Calculated properties

* beta-salt of tartar: DFT-r2SCAN unit cell volume 372.2 Å³, number of atoms in the cell 24, volume per atom 15.51 Å³
* HgZnSSe [R3m]: DFT (LDA) unit cell volume (hexagonal axes) 281.8 Å³, number of atoms in the cell 12
* CsCrICl2 [Cmcm]: r²SCAN+rVV10 unit cell volume (20 atoms) 648.0 Å³, volume per atom 32.40 Å³
* Sr2MnSbO6 [I4/m]: DFT-r2SCAN unit cell volume (Z = 2) 249.0 Å³
* Nb2WSiGe [Pmc2_1]: HISS+SOC unit cell volume 154.2 Å³, number of formula units Z 2
* InTaTe4 [P2/c]: r²SCAN+D3(BJ)-ATM unit cell volume 371.1 Å³, number of formula units Z 2
* V2Al3 [P4/m]: DFT-r2SCAN unit cell volume 142.5 Å³, number of formula units Z 2, volume per atom 14.25 Å³
* Sc2TiN3 [P-3m1]: DFT-r2SCAN unit cell volume 63.78 Å³, number of formula units Z 1, volume per atom 10.63 Å³
* LiScPdPt [F-43m]: DFT-PBEsol unit cell volume 243.7 Å³, number of formula units Z 4
* Nb2CGa MAX phase [P6_3/mmc]: DFT-r2SCAN unit cell volume 115.4 Å³, number of formula units Z 2, volume per atom 14.43 Å³
* Pt3Zn [Cmmm]: HSEsol+SOC unit cell volume 115.0 Å³, number of atoms in the cell 8
* InAlN2 [P3m1]: DFT-HSE06 unit cell volume 51.45 Å³, number of formula units Z 1
* Zn2Ta3NbN8 [R-3m]: DFT (LDA) unit cell volume (hexagonal axes) 480.6 Å³, number of formula units Z 3
* LiBeSb [P6_3mc]: r²SCAN+rVV10 unit cell volume 100.7 Å³, number of atoms in the cell 6
* Fe4Co [R-3m]: DFT-PBEsol (remark: doubtful) unit cell volume (hexagonal axes) 147.7 Å³, number of formula units Z 3
* MgV2SiO8 [I-42d]: r²SCAN+U unit cell volume (48 atoms) 1029 Å³
* CsBiMgI6 [P312]: r²SCAN+rVV10 unit cell volume (Z = 1) 435.7 Å³
* sillenite-type Bi12GeO20: DFT-r2SCAN unit cell volume 1059 Å³, number of formula units Z 2
* TiMoGe [Pnma]: DFT-r2SCAN unit cell volume 189.2 Å³, number of atoms in the cell 12, volume per atom 15.77 Å³
* HfZrIr4Ga2 [Cmmm]: DFT-PBEsol unit cell volume 247.4 Å³, number of formula units Z 2
* Sc3InN4 [P4/mmm]: DFT-PBE unit cell volume 95.51 Å³, number of formula units Z 1
* YbCd6 [I23]: r²SCAN+D3 unit cell volume (168 atoms) 3696 Å³
* ScOs2 [P63/mmc]: DFT (LDA) unit cell volume (Z = 4) 191.5 Å³
* Pb3SrTa2O9 [P-3m1]: DFT-PBEsol unit cell volume 233.0 Å³, number of formula units Z 1